DFT results

compound & symmetry & theory & remark & result \\
\hline
Hf2GeSiTe2 & P-4m2 & PET-OMat-S (machine-learned potential) & doubtful: it relaxed to a cell whose proportions differ from the given one's by over 8% & unit cell volume 145.3 Å³; number of atoms in the cell 6 \\
Li5Mn3Al2O10 & P-1 & GGA-PBE & - & unit cell volume 180.0 Å³; number of formula units Z 1 \\
dihafnium selenide & P63/mmc & r²SCAN & - & unit cell volume (6 atoms) 125.3 Å³ \\
SrCu2O2 & I41/amd & vdW-DF-C09 & - & unit cell volume 285.6 Å³; number of atoms in the cell 20 \\
CaLa4Ti4O15 & P-3c1 & r²SCAN & - & unit cell volume (48 atoms) 581.3 Å³; volume per atom 12.11 Å³ \\
SbRh3 & Pm-3m & GGA-PBEsol & - & unit cell volume 59.58 Å³; number of atoms in the cell 4 \\
Rb2ReCl6 & Fm-3m & r²SCAN & - & unit cell volume (36 atoms) 1007 Å³ \\
NbSn4S6Se4 & P3m1 & rVV10 & - & unit cell volume (15 atoms) 362.7 Å³; volume per atom 24.18 Å³ \\
magnesite (magnesium carbonate) & - & optB88-vdW & - & unit cell volume (hexagonal axes) 284.5 Å³; number of formula units Z 6 \\
NbAs & I41md & r²SCAN & - & unit cell volume (Z = 4) 140.6 Å³ \\
Th3Ge2 & P4/mbm & r²SCAN & - & unit cell volume 266.2 Å³; number of atoms in the cell 10 \\
AlInGaN3 & I4mm & SevenNet-l3i5 (machine-learned potential) & - & unit cell volume 136.1 Å³; number of atoms in the cell 12; volume per atom 11.34 Å³ \\